## VMnFe (space group P4/nmm)
PBEsol+DMFT results
electronic heat capacity coefficient γ: 36.54 mJ/(mol K²)

## Ta5TiCN5 (space group P3m1)
PBEsol+DMFT results
electronic heat capacity coefficient γ: 13.98 mJ/(mol K²)

## MnV3Cr3Ru (space group Pmmm)
PBEsol+DMFT results
electronic heat capacity coefficient γ: 16.896 mJ/(mol K²)

## VTiCN (space group R3m)
PBEsol+DMFT results
electronic heat capacity coefficient γ: 4.892 mJ/(mol K²)

## Nb2WRuO8 (space group Cmmm)
PBEsol+DMFT results
electronic heat capacity coefficient γ: 14.74 mJ/(mol K²)

## Sc3NiZn2 (space group P-3m1)
PBEsol+DMFT results
electronic heat capacity coefficient γ: 10.422 mJ/(mol K²)

## Ta2MoCrN4 (space group P-6m2)
PBEsol+DMFT results
electronic heat capacity coefficient γ: 13.224 mJ/(mol K²)

## CoNiCu (space group Imm2)
PBEsol+DMFT results
electronic heat capacity coefficient γ: 78.84 mJ/(mol K²)